GGA-PBEsol run on Sr5AgZn4 (P4/mmm), (110) surface, 8.1 Å film finished: work function = 2.8 eV
r2SCAN+SOC run on InZnZr2(100) slab (I4/mmm), 4.3 Å thick film finished: work function = 3.7 eV
r²SCAN run on ZrFe4Si2 (Pnnm), (121) surface finished: work function = 4.3 eV
r²SCAN run on Al3MnCa2(110) slab (P4_332) finished: work function = 3.7 eV
r²SCAN run on In2Co3(0001) slab (R-3m) finished: work function = 4.5 eV
r²SCAN run on WVTa(001) slab (Imma), terminated by a half layer of V over Ta finished: work function = 3.9 eV
r2SCAN+rVV10 run on AgReTe4 (P21/c), (001) surface finished: work function = 4.7 eV
r²SCAN run on Al3NiY10(10-10) slab (P6_3/mmc), terminated by Y over 2 Al finished: work function = 3.5 eV
r2SCAN+rVV10 run on Ba2SrSnO (Imma), (101) surface, ending in half a plane of Sr over Ba2O2 finished: work function = 2.4 eV
r²SCAN run on Ga2CoLi4(0001) slab (R-3m) finished: work function = 3.0 eV
r²SCAN run on Ta3Ge(001) slab (P4_2/n), terminated by Ge (out of TaGe) over Ta (out of TaGe) and Ta finished: work function = 4.4 eV
r²SCAN run on PtIr3(110) slab (P4/mmm), 9.6 Å thick film finished: work function = 5.6 eV
r²SCAN run on AlLa3Mg(001) slab (Cmcm), 5.4 Å thick film finished: work function = 3.1 eV
r²SCAN run on h-RuZrP(20-21) slab (P-62m) finished: work function = 3.9 eV
r²SCAN run on Pt5Ge(021) slab (C2/m) finished: work function = 5.3 eV
r²SCAN run on V6GeSb(100) slab (Pm-3), terminated by V over V2Ge finished: work function = 3.8 eV
r²SCAN run on CoFe3(211) slab (P4/mmm) finished: work function = 4.3 eV
r²SCAN run on BePd2(001) slab (I4/mmm), terminated by Pd over Be finished: work function = 4.7 eV
r²SCAN run on V2P(100) slab (Pnma), terminated by a half layer of P over V finished: work function = 4.5 eV
r²SCAN run on Pd5Sb3 (C2/c), (33-1) surface finished: work function = 4.7 eV
r²SCAN run on InCu4Ho(111) slab (F-43m), terminated by 3 Cu over Ho finished: work function = 4.9 eV
r²SCAN run on Ni2TiAl (Fm-3m), (211) surface, no spin finished: work function = 4.0 eV
r2SCAN+rVV10 run on TaAl5 (P6322), (21-30) surface finished: work function = 4.2 eV
r²SCAN run on YCo2Al10 (Cmcm), (110) surface, ending in half a plane of Al over 2 Al finished: work function = 4.1 eV